BiCu6O8Br in Fm-3m was studied in r²SCAN+U, where its magnetic moment equals 0.00 μB/formula unit.
Within DFT (r2SCAN), AcAl$_2$Au in Cmcm is found to have a total magnetic moment of 0.00 μB per formula unit.
Within r²SCAN+U, LiCoF4 in I41md is found to have a net moment of 0.00 μB/formula unit.
Within DFT (PBE), Cs2TaCl6 in Fm-3m is found to have a total spin moment of 1.00 μB/formula unit.
Cu$_3$KO$_2$ in I4$_1$/acd was studied in r²SCAN+U, where its magnetic moment equals 0.00 μB per formula unit.
Within r²SCAN+rVV10, CaMg$_2$P$_2$ in P$\bar{3}$m1 is found to have a total spin moment of 0.00 μB per formula unit.
CuO$_6$Sr$_2$W in I4/mmm was studied in DFT (r2SCAN), where its total spin moment equals 1.0 μB/formula unit.
Within DFT (r2SCAN), AsNbSe$_2$ in R$\bar{3}$m (remark: the magnetic order is undecided) is found to have a magnetic moment of 0.87 μB per formula unit.
VC in P63/mmc was studied in r²SCAN+rVV10, where its total spin moment equals 0.00 μB/formula unit.